Simulation summary

r²SCAN+rVV10 gives CaIn₃Bi₄ (space group #12) a mean Bader charge (Ca) of 1.35 e, a mean Bader charge (In) of 0.10 e and a mean Bader charge (Bi) of -0.42 e.
r²SCAN+rVV10 predicts that K₂CeCu₂Se₄ (space group #12) has a mean Bader charge (K) of 0.80 e, a mean Bader charge (Ce) of 1.80 e, a mean Bader charge (Cu) of 0.37 e and a mean Bader charge (Se) of -1.03 e.
r²SCAN predicts that ZnGaAl2 (space group P4/mmm) has a mean Bader charge (Zn) of -0.37 e, a mean Bader charge (Ga) of -0.73 e and a mean Bader charge (Al) of 0.55 e.
r²SCAN gives Fe₂RuGe (space group #47) a mean Bader charge (Fe) of 0.29 e, a mean Bader charge (Ru) of -0.60 e and a mean Bader charge (Ge) of 0.02 e.
r²SCAN+rVV10 gives Ge₃As₂Se₆ (space group #166) a mean Bader charge (Ge) of 0.72 e, a mean Bader charge (As) of 0.60 e and a mean Bader charge (Se) of -0.56 e.
r²SCAN+rVV10 predicts that RbEuAsS₃ (space group #14) has a mean Bader charge (Rb) of 0.82 e, a mean Bader charge (Eu) of 1.52 e, a mean Bader charge (As) of 0.72 e and a mean Bader charge (S) of -1.02 e.
r²SCAN gives Y₈CP₃S₄ (space group #166) a mean Bader charge (Y) of 1.82 e, a mean Bader charge (C) of -2.34 e, a mean Bader charge (P) of -1.99 e and a mean Bader charge (S) of -1.56 e.
r²SCAN predicts that HfCoCuSn (space group #216) has a mean Bader charge (Hf) of 1.44 e, a mean Bader charge (Co) of -0.86 e, a mean Bader charge (Cu) of -0.42 e and a mean Bader charge (Sn) of -0.16 e.
r²SCAN gives Rb₂GdInO₄ (space group #164) a mean Bader charge (Rb) of 0.81 e, a mean Bader charge (Gd) of 2.06 e, a mean Bader charge (In) of 1.85 e and a mean Bader charge (O) of -1.38 e.
r²SCAN predicts that Ca₃Ge₂As₄ (space group #14) has a mean Bader charge (Ca) of 1.46 e, a mean Bader charge (Ge) of 0.37 e and a mean Bader charge (As) of -1.27 e.
r²SCAN predicts that RuPO₄ (space group #63) has a mean Bader charge (Ru) of 1.68 e, a mean Bader charge (P) of 3.86 e and a mean Bader charge (O) of -1.38 e.
r²SCAN predicts that Mg₂NbN₃ (space group #36) has a mean Bader charge (Mg) of 1.71 e, a mean Bader charge (Nb) of 2.33 e and a mean Bader charge (N) of -1.92 e.
r²SCAN+rVV10 gives K3Ag2Br7 (space group I4/mmm) a mean Bader charge (K) of 0.88 e, a mean Bader charge (Ag) of 0.64 e and a mean Bader charge (Br) of -0.56 e.
r²SCAN+rVV10 predicts that RbAuUSe₃ (space group #63) has a mean Bader charge (Rb) of 0.81 e, a mean Bader charge (Au) of -0.19 e, a mean Bader charge (U) of 1.96 e and a mean Bader charge (Se) of -0.86 e.
r²SCAN predicts that LaIn₂Sn (space group #123) has a mean Bader charge (La) of 1.27 e, a mean Bader charge (In) of -0.30 e and a mean Bader charge (Sn) of -0.67 e.
r²SCAN predicts that SrAu₄Sn₁₂ (space group #204) has a mean Bader charge (Sr) of 1.43 e, a mean Bader charge (Au) of -1.04 e and a mean Bader charge (Sn) of 0.23 e.